Calculated properties

HSE06 run on PtPd3 (space group #139) finished: volume of the unit cell = 119.3 Å³, number of atoms in the cell = 8